First-principles data

| Compound | Symmetry | Case | Functional | MLIP-BTE fraction of phonon thermal conductivity arising from intermode tunneling at 300 K [%] | Four-phonon scattering fraction for heat-carrying phonons at 300 K (BTE, MLIP) [%] | Phonon mean free path at 50% cumulative lattice thermal conductivity at 300 K (BTE, machine-learning potential) [nm] | a-axis lattice thermal conductivity at 300 K (BTE, machine-learned potential) [W/(m·K)] | κph,b (300 K, MLIP + BTE) [W/(m·K)] | Lattice thermal conductivity along [001] at 300 K obtained by solving the BTE with MLIP force constants [W/(m·K)] |
|---|---|---|---|---|---|---|---|---|---|
| LiZrNiIn | F-43m | temperature: 300 | Boltzmann equation in PET-MAD, on a structure that the potential relaxed and DFT didn't | 2.79 | 21.5 | 13.6 | 7.17 | 7.17 | 7.17 |
| CuPd3O4 | Cmmm | temperature: 300 | Boltzmann equation in PET-MAD, on a structure that the potential relaxed and DFT didn't | 0.00 | 8.0 | 110.2 | 36.18 | 54.12 | 45.16 |